DFT results

melt-quenched amorphous SiO₂-Y₂O₃-Ta₂O₅ (molar ratio 85.1:12.1:2.9)
functional: a learned potential
density: 3.061 g/cm³
number density: 67.933 atoms/nm³
mean coordination of the cations: 4.518